Computed values

[r2SCAN+SOC] Y4O4S3 (Amm2, no. 38), electrons in the conduction band: thermopower at room temperature for a doping level of 1e+18 cm⁻³ = -504 μV/K, thermopower at room temperature for a doping level of 1e+19 cm⁻³ = -310 μV/K, thermopower at room temperature for a doping level of 1e+20 cm⁻³ = -145 μV/K, thermopower at room temperature for a doping level of 1e+21 cm⁻³ = -37 μV/K
[r2SCAN] YPtCuGe2 (I-4m2): plasma energy = 5.24 eV, root-mean-square Fermi velocity = 7.52 ×10⁵ m/s, λ × ρ0 = 13.8 ×10⁻¹⁶ Ω m², smallest principal plasma frequency = 4.67 eV, plasma frequency along the direction where it is highest = 6.23 eV, ρλ along the most favorable axis = 9.82 ×10⁻¹⁶ Ω m²